First-principles data

formula	space group	system	theory	remark	ΔHf [eV per atom]
AlHf2Si2	Immm	-	r2SCAN meta-GGA	-	-0.67
Ag2PdTi	Pmmn	-	DFT (PBEsol)	-	-0.23
Cd2SrK2S4	C2/m	-	BEEF-vdW	doubtful: it includes the strain energy of another functional's geometry	-1.22
Pd3Sr2Sb2	C2/m	-	r2SCAN meta-GGA	-	-0.80
SnZnLi2	F-43m	-	RPA@r²SCAN	doubtful: it includes the strain energy of another functional's geometry	-0.36
Co3(BO3)2	Pnnm	-	r²SCAN+U	-	-1.93
MgRuO4	P21/c	-	r2SCAN meta-GGA	-	-1.58
AlNi4	Imma	-	optPBE-vdW	doubtful: it includes the strain energy of another functional's geometry	-0.27
KFeO4C	P21/c	-	r²SCAN+U	-	-1.79
V5Si	Cmmm	-	TM	doubtful: it includes the strain energy of another functional's geometry	-0.31
MnTi2Se6	C2/m	-	r2SCAN meta-GGA	doubtful: it includes the strain energy of another functional's geometry	-1.08
CrFeCoO4	P41	-	r²SCAN+U	-	-1.85
alpha-NaFeO2-type BiKSe2	-	-	BLYP	-	-0.82
ordered Sc2S2Te0.5Se0.5	Imm2	-	DFT (PBEsol)	-	-1.44
In5Sc3	Cmmm	-	r2SCAN meta-GGA	-	-0.47
SrLaIr2Ge4	Amm2	-	r2SCAN meta-GGA	-	-0.77
VTaC	Cm	-	DFT (PBEsol)	-	-0.53
BaMnWO6	P312	-	r²SCAN+U	-	-2.45
PbZrBa2O6	C2/m	-	DFT (PBEsol)	-	-2.59
InZn3La4	R-3m	-	r2SCAN meta-GGA	-	-0.40
LiTa0.875Nb0.125O3	R3c	random mixed crystal	r2SCAN meta-GGA	-	-2.93
CrVGeC	P-3m1	-	r2SCAN meta-GGA	-	-0.30
FeLiF4	Cmmm	-	MS1	doubtful: it includes the strain energy of another functional's geometry	-2.50
UTl2KSe4	P2/m	-	r²SCAN+rVV10	-	-1.04